Calculated properties

[PET-OMat-S (machine-learned potential)] Mn3Sn (P63/mmc): cell volume V = 104.7 Å³, number of atoms in the cell = 8
[WC] AuCuI2 (P3m1): cell volume V = 121.8 Å³, number of formula units Z = 1, volume per atom = 30.44 Å³
[DFT-PBEsol] TaW (Cmmm): cell volume V (Z = 2) = 66.07 Å³
[PBE+D3(BJ)] Bi4AsTe4I (C2/m): cell volume V = 658.5 Å³, number of formula units Z = 2
[DFT-HSE06] Si2Ge3C (Cm): cell volume V = 208.9 Å³, number of formula units Z = 2, volume per atom = 17.41 Å³
[DFT-r2SCAN] HfZrSb (P4/nmm): cell volume V = 133.2 Å³, number of atoms in the cell = 6
[PET-OMAD-S (machine-learned potential)] Ba2In2Bi2P (C2/m): cell volume V (14 atoms) = 449.9 Å³
[DFT-r2SCAN] Rh3Be4 (I4/mmm): cell volume V (Z = 2) = 143.4 Å³
[SevenNet-0 (machine-learned potential)] GaAlB2N4 (P3m1): cell volume V = 67.80 Å³, number of formula units Z = 1
[DFT-PBE] U2IrC2 (I4/mmm): cell volume V = 151.1 Å³, number of atoms in the cell = 10
[PET-OMat-S (machine-learned potential)] CaZn2Al2 (P4/nmm): cell volume V (10 atoms) = 197.1 Å³
[WC] MgTiPtCu (F-43m): cell volume V = 238.4 Å³, number of formula units Z = 4
[DFT (LDA)] Hf4IrRh3As4 (P-43m): cell volume V = 214.6 Å³, number of atoms in the cell = 12, volume per atom = 17.88 Å³
[DFT-r2SCAN] Rb3Ca(AsO4)2 (C2/m): cell volume V (Z = 2) = 477.4 Å³
[DFT-r2SCAN] KMgAs (P4/nmm): cell volume V = 160.6 Å³, number of atoms in the cell = 6
[r2SCAN+rVV10] Ho5V2O12 (C2/m): cell volume V = 470.1 Å³, number of formula units Z = 2
[DFT-PBEsol] MgCdHgMnO4 (Cm) (remark: not the ground state): cell volume V (16 atoms) = 227.1 Å³
[DFT-PBEsol] BaSrHfTiO6 (P42/mmc): cell volume V = 262.5 Å³, number of formula units Z = 2
[WC] CsRbHgTe (F-43m): cell volume V (16 atoms) = 644.9 Å³
[DFT-r2SCAN] NaLaThRuAsO2Te (P4/nmm): cell volume V (Z = 2) = 322.4 Å³
[DFT-PBEsol] TiCr2MoN4 (Pmm2): cell volume V (8 atoms) = 69.78 Å³
[PET-OMat-S (machine-learned potential)] Ag2CdGeSe4 (C2): cell volume V (16 atoms) = 438.1 Å³
[PET-OMAD-S (machine-learned potential)] In7P4Sb3 (R3m): cell volume V (hexagonal axes, Z = 3) = 1222 Å³, volume per atom = 29.09 Å³
[DFT-PBE] Sc5AlN6 (C2/m): cell volume V = 264.4 Å³, number of formula units Z = 2, volume per atom = 11.02 Å³
[DFT-r2SCAN] Zr7SnO16 (P1): cell volume V = 274.6 Å³, number of formula units Z = 1, volume per atom = 11.44 Å³
[DFT-r2SCAN] NaAlSe2 (C2): cell volume V = 590.3 Å³, number of formula units Z = 4, volume per atom = 36.90 Å³
[r2SCAN+rVV10] LiUI4Br2 (C2/m): cell volume V (Z = 2) = 601.8 Å³
[mBEEF] Hf2ZrVO8 (P-42m): cell volume V = 127.7 Å³, number of formula units Z = 1, volume per atom = 10.64 Å³
[PET-OMat-S (machine-learned potential)] TiCuAg (I4mm): cell volume V (Z = 2) = 92.25 Å³
[MACE-MPA-0+D3(BJ) (machine-learned potential)] MgZnSnO4 (Pmc21): cell volume V (14 atoms) = 164.8 Å³
[DFT-r2SCAN] Pd2NiTe2 (Ibam): cell volume V (Z = 4) = 373.4 Å³, volume per atom = 18.67 Å³
[r2SCAN+rVV10] Ba3PN (P63/mmc): cell volume V (Z = 2) = 289.0 Å³